{"compound": "Zn4CuPt3Ba2", "space_group": "No. 115", "method": "r2SCAN", "volume of the unit cell [Å³]": 206.2, "number of formula units Z": 1, "volume per atom [Å³]": 20.62}
{"compound": "lithium bismuthate", "space_group": "No. 167", "method": "PBEsol", "volume of the unit cell (hexagonal axes, Z = 6) [Å³]": 359.7}
{"compound": "Pb10SSeTe8", "space_group": "No. 12", "method": "PBEsol", "volume of the unit cell [Å³]": 1280, "number of formula units Z": 2, "volume per atom [Å³]": 32.01}
{"compound": "MgNa3AsS", "space_group": "No. 11", "method": "r2SCAN+rVV10", "volume of the unit cell [Å³]": 255.5, "number of formula units Z": 2}
{"compound": "UPa3Rb3S8", "space_group": "No. 166", "method": "r2SCAN+rVV10", "volume of the unit cell (hexagonal axes) [Å³]": 1312, "number of formula units Z": 3}
{"compound": "Pt4IrRh5", "space_group": "No. 123", "method": "r2SCAN", "volume of the unit cell (Z = 1) [Å³]": 144.2}
{"compound": "Fe2OBr4", "space_group": "No. 12", "method": "r2SCAN+U+rVV10", "volume of the unit cell (Z = 2) [Å³]": 405.0, "volume per atom [Å³]": 28.93}
{"compound": "RhMgAgF6", "space_group": "No. 163", "method": "r2SCAN", "volume of the unit cell (18 atoms) [Å³]": 249.3, "volume per atom [Å³]": 13.85}